1. ScCuSe2 (R-3m, no. 166): HISS volume of the conventional unit cell (hexagonal axes) 302.6 Å³, number of formula units Z 3
2. Ba2BiTaO6 (C2/m): r2SCAN meta-GGA volume of the conventional unit cell 315.4 Å³, number of atoms in the cell 20
3. LaCu2Ag3 (P6/mmm, no. 191): BLYP volume of the conventional unit cell 124.9 Å³, number of formula units Z 1, volume per atom 20.82 Å³
4. Ru4Cu3Ag2 (Imm2): PET-OMat-S (machine-learned potential) volume of the conventional unit cell (Z = 2) 253.4 Å³
5. Ta2ZnC (R-3m, no. 166): rev-vdW-DF2 volume of the conventional unit cell (hexagonal axes, Z = 3) 170.9 Å³, volume per atom 14.24 Å³
6. Ra2Mg4Se3S3 (C2, no. 5): r2SCAN meta-GGA volume of the conventional unit cell 613.6 Å³, number of formula units Z 2, volume per atom 25.57 Å³
7. AsCl5 (I4_1/amd, no. 141): r²SCAN+D3 volume of the conventional unit cell 711.4 Å³, number of atoms in the cell 24
8. A-type Y2O3 (P-3m1, no. 164): LAK volume of the conventional unit cell (Z = 1) 69.66 Å³
9. Ti2MoCN2 (P-3m1, no. 164): MACE-MPA-0 (machine-learned potential) volume of the conventional unit cell (12 atoms) 119.8 Å³, volume per atom 9.987 Å³
10. BaTa2O6 (C2/m, no. 12): r²SCAN+rVV10 volume of the conventional unit cell (18 atoms) 278.1 Å³
11. La2Ag4TlCd (P4/mmm): r2SCAN meta-GGA volume of the conventional unit cell 188.5 Å³, number of atoms in the cell 8
12. CoRu2NiSi4 (Pm, no. 6): DFT (PBE) volume of the conventional unit cell (8 atoms) 103.0 Å³